| Formula | Space group | Case | Method | Result | lab value |
|---|---|---|---|---|---|
| hexagonal La3NiSn3Ge2 | P-62m, No. 189 | - | r2SCAN | plasma frequency 2.95 eV; Fermi-surface rms average of vF 4.04 ×10⁵ m/s; ρλ 24.9 ×10⁻¹⁶ Ω m²; min. plasma freq. 1.91 eV; ωp,max 3.35 eV; ρ × λ (best axis) 20.0 ×10⁻¹⁶ Ω m² | - |
| hexagonal La2Pd3Zn6 | P-62m, No. 189 | - | r2SCAN | n(La 5d) per atom summed over filled states 2.3; La 5d-band center vs. EF (occupied states) -2.49 eV; n(La 4f) per atom summed over filled states 0.2; La 4f-band center vs. EF (occupied states) -1.95 eV; n(Pd 4d) per atom summed over filled states 9.4; Pd 4d-band center vs. EF (occupied states) -3.40 eV | - |
| ZrPd4Sb | Cmmm | - | r2SCAN | Sb NQCC (absolute value) 83.0 MHz; highest nuclear quadrupole resonance frequency of antimony 23.7 MHz | - |
| orthorhombic CsAgCl2 | Cmcm, No. 63 | - | r2SCAN+rVV10 | electron effective mass along [100] 0.39 m_e; effective electron mass in the c direction 0.43 m_e; electron effective mass along b 0.43 m_e | - |
| orthorhombic Y6Fe | Pnma, No. 62 | - | r2SCAN | number of interstitial electrons per formula unit 0.23 | - |
| C2H2BF3IN | P21/c | - | r2SCAN+rVV10 shifted to the HSE06 gap | index of refraction for b-polarized light (589 nm) 1.61; refractive index n at 53° from [100] (λ = 589 nm) 1.64; n(589 nm) at 33° from c 1.84 | - |
| orthorhombic Y4GaTe3 | Cmmm, No. 65 | - | r2SCAN+rVV10 | reflectance dip wavelength 420 nm; R_min at the reflectivity dip 26 % | - |
| BaAu2GeS4 | I222 | - | r2SCAN+rVV10 | average electron effective mass 0.33 m_e | - |
| monoclinic SrCoPoO5 | C2/c, No. 15 | - | r2SCAN+U | average electron effective mass 0.51 m_e | - |
| tetragonal BeZnGe2As4 | I-4, No. 82 | Zn(Be) center, optimal growth conditions for forming the defect | r2SCAN with HSE06 band edges | ΔEf(q = 0) with the Fermi energy at the VBM 0.04 eV | - |
| monoclinic BaYF5 | P2_1/m, No. 11 | - | r2SCAN with spin–orbit coupling | spin splitting of the valence band 0.00 meV; valence-band spin-splitting coefficient α 0.00 eV Å; conduction-electron spin splitting 0.00 meV; conduction-band spin-splitting coefficient α 0.00 eV Å | - |
| hexagonal La2Pd3Sb | P6_3/mmc, No. 194 | - | r2SCAN | ε″ (interband, 3 eV) 13; ε″ (interband, 5 eV) 7.5 | - |
| rhombohedral HgAlSbTe | R3m, No. 160 | - | TASK | calculated VBM–CBM gap 0.91 eV | - |
| monoclinic Rb3Ca2PaS6 | C2/m, No. 12 | - | r2SCAN+rVV10 | electric field gradient (EFG) Vzz at calcium nuclei 1.01 ×10²¹ V/m²; EFG asymmetry (Ca) 0.16; Ca NQCC (absolute value) 0.998 MHz; highest nuclear quadrupole resonance frequency of calcium 0.213 MHz; electric field gradient (EFG) Vzz at protactinium nuclei 9.67 ×10²¹ V/m²; EFG asymmetry (Pa) 0.09 | - |
| orthorhombic Hf3TiCN3 | Pmmm, No. 47 | - | HSE06 | mean atomic volume 11.3 Å^3/atom | - |
| tetragonal Ta3Ni4 | I4/mmm, No. 139 | - | r2SCAN | B0 231 GPa | - |
| Ni3Se2 (10-11) on a Co2MnAl (110) substrate | - | - | r2SCAN+rVV10 | work of separation per unit area 2.34 J/m2; shortest film–substrate distance 2.32 Å; work function difference (Ni3Se2 minus Co2MnAl) -0.19 eV | - |
| MgHgS2 | Cm | - | r2SCAN | E_form -0.92 eV atom⁻¹ | - |
| orthorhombic AgPd3O6 | Cmmm, No. 65 | - | HSE06 | calculated single-spin-channel band gap 1.01 eV | - |
| zinc-blende AlAs | F-43m | - | HSE06+D3 | E_form -0.55 eV atom⁻¹ | formation enthalpy -27 kcal/mol |
| hexagonal Sc6CuAs2 | P-62m, No. 189 | - | r2SCAN | unscreened free-electron (Drude) plasma energy 2.25 eV; lowest principal unscreened plasma frequency 1.60 eV; lowest plasmon energy 15.43 eV; solar energy absorption of an opaque layer 53 %; daylight transmittance of a 10 nm film 38 %; width of the energy range where the principal components of Re ε differ in sign 0.00 eV | - |
| rhombohedral BaPb(BO3)2 | R-3, No. 148 | - | r2SCAN | me* (∥ ab) 0.72 m_e; effective electron mass in the c direction 3.3 m_e | - |
| orthorhombic GaAlB2N4 | Amm2, No. 38 | - | PET-OMat-S (machine-learned potential) | lowest optical phonon frequency at Γ (imaginary shown as negative) 189.9 cm⁻¹ | - |
| LaY15O24 | C2 | - | r2SCAN | electron Fröhlich coupling constant 2.00; electron polaron binding energy 148 meV; e⁻ polaron eff. mass 0.87 m_e; average energy of the polar longitudinal-optic modes 72 meV | - |
| Y2MgMnO6 | C2/m | (110) surface, ending in half a plane of Mg over O | r2SCAN+U | displacement of surface magnesium atoms away from the middle of the slab -0.32 Å | - |
| monoclinic NaSbS2 | C2/c, No. 15 | - | PBE | E_form -0.69 eV atom⁻¹ | - |
| Ba6Ge2NH | P21/c | - | r2SCAN+rVV10 | average electron effective mass 0.74 m_e | - |
| cubic Ir6Sn2B | Fm-3m, No. 225 | - | r2SCAN | elastic constant C11 440 GPa; elastic constant C12 192 GPa; elastic constant C44 126 GPa | - |
| tetragonal ZnAl2SnP4 | I-4, No. 82 | - | r2SCAN | E_form -0.51 eV atom⁻¹ | - |
| tetragonal Nb2Pd9Sb | P4/mmm, No. 123 | neutral V(Pd) center (site 2 of 4), 24 atoms/cell | r2SCAN | mean density of states in a window of roughly ±0.4 eV centred on EF 0.676 states/eV per atom | - |
| tetragonal WMoRu | P4/nmm, No. 129 | - | HSE06 | lowest optical phonon frequency at Γ (imaginary shown as negative) 86.24 cm⁻¹ | - |
| cubic ZrRhAs | F-43m, No. 216 | - | r2SCAN | square root of the per-axis mean-square displacement (MSD) of Zr at 298 K 0.063 Å; square root of the per-axis mean-square displacement (MSD) of Rh at 298 K 0.067 Å; square root of the per-axis mean-square displacement (MSD) of As at 298 K 0.068 Å | - |